Computed values

Calculations on O4 Sc6 Te1 in C2/m, monoclinic with PBEsol yield a volume of the unit cell (22 atoms) of 312.4 Å³ and a volume per atom of 14.20 Å³.

Calculations on Co1 Pt2 Sc3 in P4/mmm, tetragonal with r²SCAN yield a conventional cell volume (Z = 1) of 102.5 Å³ and a volume per atom of 17.09 Å³.

With PBEsol, we obtain for Ga1 N4 Sc2 Y1 in R3m, rhombohedral a cell volume (hexagonal axes, 24 atoms) of 275.3 Å³.

With PBEsol, we obtain for Ga5 Rh1 U1 in P4/mmm, tetragonal a volume of the unit cell (Z = 1) of 121.3 Å³ and a volume per atom of 17.33 Å³.

Calculations on zinc-blende CdS in F-43m with CHGNet 0.3.0 (machine-learned potential) yield a unit cell volume of 209.6 Å³ and a number of formula units Z of 4.

With r²SCAN+rVV10, we obtain for Co3 Pd2 Pt3 in P3m1, trigonal a cell volume of 109.1 Å³ and a number of formula units Z of 1.

With r²SCAN+SOC, we obtain for YSiGe in P63/mmc a cell volume V of 122.3 Å³, a number of atoms in the cell of 6 and a volume per atom of 20.39 Å³.

Calculations on Cu1 Ni1 Ta1 in P-6m2, hexagonal with PBEsol yield a unit cell volume (Z = 1) of 38.94 Å³.

Calculations on Ni5 Pt2 Ru2 in C2/m, monoclinic with MACE-MPA-0 (machine-learned potential) yield a volume of the unit cell of 230.4 Å³ and a number of atoms in the cell of 18.

Calculations on ordered Cs0.75Li0.25Sn in Cmc21, orthorhombic with r²SCAN yield a unit cell volume of 1468 Å³ and a number of atoms in the cell of 32.

With PET-OMat-S (machine-learned potential), we obtain for Mg1 Se3 Zn2 in I-4m2, tetragonal a cell volume V (12 atoms) of 296.5 Å³.

With PET-OMAD-S (machine-learned potential), we obtain for tennantite (Cu12As4S13) a volume of the conventional unit cell (58 atoms) of 1015 Å³.